Within DFT (r2SCAN), Nb12CrMn3 in Fm-3 is found to have a unit-cell volume (64 atoms) of 1103 Å³ and a volume per atom of 17.24 Å³.
tetragonal CaAuAs in I41md, #109 was studied in mBEEF, where its unit-cell volume (12 atoms) equals 276.2 Å³ and its volume per atom equals 23.02 Å³.
Al4PN2Sb in P-4m2 was studied in MACE-MPA-0 (machine-learned potential), where its unit-cell volume equals 130.4 Å³ and its number of atoms in the cell equals 8.
SnCdO2 in P4mm was studied in DFT (LDA), where its unit-cell volume equals 64.92 Å³ and its number of formula units Z equals 1.
Within PET-OMAD-S (machine-learned potential), tetragonal GeBi2Te4 in I-4m2, #119 is found to have a unit-cell volume (Z = 2) of 452.2 Å³ and a volume per atom of 32.30 Å³.
CsGeSbCl6 in R3m was studied in r²SCAN+rVV10, where its unit-cell volume (hexagonal axes, Z = 3) equals 959.3 Å³ and its volume per atom equals 35.53 Å³.
tetragonal TaPd6Sb in P4/mmm, #123 was studied in DFT (r2SCAN), where its unit-cell volume equals 126.4 Å³ and its number of formula units Z equals 1.
Within HSE06+D3, tetragonal Cu2BeI4 in I-4, #82 is found to have a unit-cell volume (14 atoms) of 383.0 Å³ and a volume per atom of 27.36 Å³.
hexagonal SrLa2Cu6 in P6/mmm, #191 was studied in DFT (r2SCAN), where its unit-cell volume (Z = 1) equals 191.0 Å³.
Within r²SCAN+D4, triclinic Te7SCl2 in P1, #1 is found to have a unit-cell volume (10 atoms) of 361.0 Å³.
trigonal Sr3FeNb2O9 in P-3m1, #164 was studied in PET-OMat-S (machine-learned potential), where its unit-cell volume (Z = 1) equals 198.0 Å³ and its volume per atom equals 13.20 Å³.
tetragonal Au4Cr in I4/m, #87 was studied in DFT (PBEsol) (remark: not the ground state), where its unit-cell volume equals 164.5 Å³ and its number of formula units Z equals 2.
trigonal GeSi2 in P3m1, #156 was studied in DFT (r2SCAN), where its unit-cell volume equals 125.4 Å³, its number of formula units Z equals 2 and its volume per atom equals 20.89 Å³.
Within r²SCAN+rVV10, monoclinic Zn3GaAl5Se10S2 in C2, #5 is found to have a unit-cell volume (Z = 2) of 975.2 Å³.
Within PET-MAD-S 1.6 (machine-learned potential), beta-TaNO in P21/c is found to have a unit-cell volume of 128.3 Å³ and a number of formula units Z of 4.
tetragonal TiNb4AlSn2 in I4/mcm, #140 was studied in DFT (PBEsol), where its unit-cell volume equals 570.9 Å³ and its number of atoms in the cell equals 32.
Within WC, trigonal BaLuO6I in P312, #149 is found to have a unit-cell volume of 151.2 Å³ and a number of formula units Z of 1.
tetragonal YScTe in P4/nmm, #129 was studied in PET-MAD-S 1.6 (machine-learned potential), where its unit-cell volume (6 atoms) equals 151.0 Å³ and its volume per atom equals 25.17 Å³.
Within r²SCAN+rVV10, trigonal CsY21Ni14Si14Cl14 in P-3, #147 is found to have a unit-cell volume (64 atoms) of 1554 Å³.
Within Tersoff (force field), orthorhombic CSi7 in Amm2, #38 is found to have a unit-cell volume (16 atoms) of 274.7 Å³.
orthorhombic ZnBeO2 in Pna21, #33 was studied in DFT (r2SCAN), where its unit-cell volume equals 144.5 Å³ and its number of atoms in the cell equals 16.
orthorhombic AgSb in Pmma, #51 was studied in DFT (r2SCAN), where its unit-cell volume equals 182.6 Å³, its number of formula units Z equals 4 and its volume per atom equals 22.83 Å³.
Within DFT (r2SCAN), monoclinic Mo4CrW5Co2 in C2/m, #12 is found to have a unit-cell volume (Z = 2) of 357.7 Å³ and a volume per atom of 14.91 Å³.
orthorhombic Tm3Mg2Al in Cmmm, #65 was studied in DFT (r2SCAN), where its unit-cell volume (Z = 2) equals 296.4 Å³ and its volume per atom equals 24.70 Å³.
Within DFT (r2SCAN), YScInN3 in Imm2 is found to have a unit-cell volume (12 atoms) of 155.0 Å³.
Within MACE-MPA-0 (machine-learned potential), rhombohedral Mg2SiGeO6 in R3, #146 is found to have a unit-cell volume (hexagonal axes) of 283.7 Å³ and a number of formula units Z of 3.
monoclinic SnPt2S2Se4 in Cm, #8 was studied in BEEF-vdW (remark: doubtful: it relaxed to a cell whose proportions differ from the given one's by over 8%), where its unit-cell volume equals 455.0 Å³, its number of atoms in the cell equals 18 and its volume per atom equals 25.28 Å³.
Within HISS, tetragonal BeSnGe2P4 in I-4, #82 is found to have a unit-cell volume of 322.6 Å³ and a number of atoms in the cell of 16.
Within optPBE-vdW, Zr4PdAu in Cmmm is found to have a unit-cell volume (12 atoms) of 251.0 Å³.
Mo2IrRh in Cmmm was studied in DFT (LDA), where its unit-cell volume (8 atoms) equals 113.7 Å³.
Within PET-OMat-S (machine-learned potential), orthorhombic Pb3Si2C3 in Fmm2, #42 is found to have a unit-cell volume (32 atoms) of 652.1 Å³.
cubic BaPtSi in P213, #198 was studied in CHGNet 0.3.0 (machine-learned potential), where its unit-cell volume (12 atoms) equals 303.6 Å³.